DFT results

chalcopyrite copper indium telluride, -2% [100] uniaxial strain by hybrid DFT (HSE06) -> calculated minimum direct band gap 0.982 eV, E_strained − E_unstrained 1.368 meV/atom, uniaxial normal stress (compression negative) -0.710 GPa [lab value: unstrained CuInTe2 (chalcopyrite, I-42d): band gap = 0.95 eV (298 K)]
lead tin titanium oxide Pb₂SnTiO₆ (P4/mmm) by GW (G0W0 from HSE06) -> calculated minimum direct band gap 3.743 eV, optical transition energy (median) 7.989 eV
AgGaOS (P2₁/c) by hybrid DFT (HSE06) -> calculated minimum direct band gap 1.793 eV, optical transition energy (median) 7.062 eV
MgTiRhGa intermetallic (F4̄3m) by DD-r2SCANH -> calculated minimum direct band gap 1.661 eV